Simulation summary

* cubic Sr2OsH6 (Fm-3m): r²SCAN unit-cell volume (Z = 4) 442.1 Å³
* Sr2Ga2Al2Te5S3 (P1): PET-MAD-S 1.6 (machine-learned potential) unit-cell volume (14 atoms) 419.5 Å³
* Sr2RuMnO6 (P4/mbm): CHGNet 0.3.0 (machine-learned potential) unit-cell volume 248.9 Å³, number of formula units Z 2
* hexagonal LaIrNi (P-6m2): PBEsol unit-cell volume (3 atoms) 59.45 Å³, volume per atom 19.82 Å³
* monoclinic Rb2K2AgAuP2 (Pm): HSE06 unit-cell volume 483.1 Å³, number of formula units Z 2
* alpha-Bi2O3: r²SCAN unit-cell volume 334.0 Å³, number of atoms in the cell 20
* hexagonal KSrCO3F (P-6m2): PBEsol unit-cell volume (7 atoms) 110.9 Å³
* Ta5Mo2 (C2/m): vdW-DF3-opt2 unit-cell volume (14 atoms) 238.9 Å³, volume per atom 17.07 Å³